Calculations on La4GeTe3 [No. 139] with r2SCAN+rVV10 yield an ε2^inter(0.5 eV) of 8.3, an ε2^inter(0.75 eV) of 4.2, an ε2^inter(1 eV) of 2.7, an ε2^inter(1.25 eV) of 4.6, an ε2^inter(1.5 eV) of 6.9 and an ε2^inter(2 eV) of 7.1.

Calculations on TlYI4 [No. 12] with r2SCAN+rVV10 yield an electric field gradient Vzz at Tl of -7.42 ×10²¹ V/m², an EFG asymmetry (Tl) of 0.88, an electric field gradient Vzz at Y of -5.40 ×10²¹ V/m² and an EFG asymmetry (Y) of 0.24.